Calculated properties

Task: estimate the HSE06 result for Mg2Cd3S4Se (R3m) (+0.75% biaxial strain in the (10-10) plane).
Answer: volume 25 Å³/atom

Task: estimate the r²SCAN result for orthorhombic Ba2MnO4 (Pnma).
Answer: volume 17 Å³/atom

Task: estimate the r²SCAN result for monoclinic V6RuRh5 (P2/m).
Answer: volume 13 Å³/atom

Q: What does r²SCAN give for cubic MgNbRh2 (Fm-3m)?
A: The volume is 15 Å³/atom.

Q: What does r²SCAN give for Pb2ZrTiO6 (Fm-3m)?
A: The volume is 13 Å³/atom.

Q: What does optB86b-vdW give for KTl3Te2SeS (P21)?
A: The volume is 30 Å³/atom.

Q: What does r²SCAN give for monoclinic TaNbAu (P2_1/m)?
A: The volume is 18 Å³/atom.

Q: What does r2SCAN+U+rVV10 give for triclinic Mg3Co9Si16O39(CN)F9 (P1)?
A: The volume is 12 Å³/atom.